Simulation summary

r2SCAN+rVV10 predicts that amorphous Ge0.31Sb0.33Se0.36 (remark: a learned potential made the glass) has a constant-volume specific heat (harmonic approximation, 100 K) of 0.201 J/(g K), a constant-volume specific heat (harmonic approximation, 150 K) of 0.235 J/(g K), a constant-volume specific heat (harmonic approximation, 200 K) of 0.250 J/(g K), a constant-volume specific heat (harmonic approximation, 250 K) of 0.258 J/(g K), a constant-volume specific heat (harmonic approximation, 300 K) of 0.263 J/(g K) and a constant-volume specific heat (harmonic approximation, 400 K) of 0.267 J/(g K).
DFT-r2SCAN gives CrB3 (R-3m, no. 166) a G of 203 GPa, an elastic modulus (E) of 454 GPa, a Poisson's ratio ν of 0.12, a density ρ of 4.29 g/cm^3, an incompressibility K of 175 GPa and an A^U of 0.88.
r2SCAN+rVV10 predicts that the (141) surface of InAl2Sb3 (Imm2) has a specific surface energy of 0.79 J/m2.
r2SCAN+rVV10 gives Hg2SiO4 (Fddd, no. 70) a convex hull distance ΔE_hull of 11 meV per atom, an E_coh of 4.08 eV/atom, a density ρ of 8.49 g/cm^3 and a ΔE_f with SOC of -1.550 eV/atom.
DFT-HSE06 gives B2 ZnRh (on the lattice of RhAl) (remark: without LO-TO splitting) a maximum zone-center phonon frequency (no LO-TO splitting) of 238 cm-1.
DFT-r2SCAN gives GaFe2Si (Pm-3m, no. 221) a logarithmic volume derivative of the magnetic moment of 2.06 and an incompressibility K of 236 GPa.
DFT-r2SCAN gives Au4Pd3Y (I4/mmm, no. 139) a ΔE_f of -0.45 eV/atom.
r2SCAN+rVV10 gives CoRuS2 (P-4m2) an E_exfol of 27.6 meV Å⁻², a per-atom exfoliation energy of 94 meV per atom, a monolayer DOS at E_F of 0.32 per eV per atom, a work function W of the 2D sheet of 4.41 eV and a layer thickness d (between outermost atomic centres) of 2.55 Å.
r2SCAN+U ΔSCF, scaled to measurement predicts that La5CaSi12ON21 (P1, no. 1) has a predicted lowest Ce³⁺ 4f → 5d excitation energy of 2.72 eV.
r2SCAN+rVV10 predicts that KAg3VSe4 (P-43m) has a N_4d(E_F) of Ag in states/(eV·Ag atom) of 0.031, a N_3d(E_F) of V in states/(eV·V atom) of 1.06 and a N_4p(E_F) of Se in states/(eV·Se atom) of 0.11.
DFT-r2SCAN gives NaGeNbO5 (P2_1/c, no. 14) a hole mass m_h at 7 degrees from [101] of 3.4 m_0, an effective hole mass parallel to b of 4.2 m_0 and a m*_h (∥ [10−1]) of 6.0 m_0.
DFT-r2SCAN gives the (101) surface of BaMg2O3 (Immm) (ending in half a plane of Ba over O) a vertical relaxation of surface barium (negative towards the centre of the slab) of -0.21 Å.
DFT-r2SCAN gives Y2CSe (P6_3/mmc, no. 194) an yttrium electric field gradient (V_zz) of 0.61 ×10²¹ V/m², an asymmetry parameter of the electric field gradient at Y of 0.00, a carbon electric field gradient (V_zz) of 0.35 ×10²¹ V/m², an asymmetry parameter of the electric field gradient at C of 0.00, a selenium electric field gradient (V_zz) of 5.11 ×10²¹ V/m² and an asymmetry parameter of the electric field gradient at Se of 0.00.
DFT-r2SCAN predicts that Sr3Pd7Ag2 (R-3m) has a real part of the relative permittivity at 633 nm of -3.8 and an imaginary part of the dielectric function at 633 nm of 22.
DFT-HSE06 gives SnLi2O3 (Cmc2_1, no. 36) a calculated minimum direct band gap of 3.786 eV.
DFT-r2SCAN gives Ga3B4N6As (R3m, no. 160) (on the lattice of Al3B4N6As) a DOS within ~0.4 eV of E_F of 0.038 states/eV per atom.